Calculated properties

Q: What does r2SCANh give for GdAgTe2 (P-421m)?
A: The unit cell volume is 244.5 Å³ and the number of formula units Z is 2.